First-principles data

| Formula | Space group | Theory | Result |
|---|---|---|---|
| Be5STe4 | Imm2 | PET-OMAD-S (machine-learned potential) | unit-cell volume (20 atoms) 406.9 Å³ |
| pyrite FeS2 | Pa-3 | r²SCAN+rVV10 | volume of the conventional unit cell 156.2 Å³; number of formula units Z 4; volume per atom 13.02 Å³ |
| InY2Ag | P4/mmm | r²SCAN+SOC | conventional cell volume (4 atoms) 100.9 Å³ |
| B1 lanthanum monophosphide | - | PET-OMAD-S (machine-learned potential) | unit cell volume (Z = 4) 215.5 Å³ |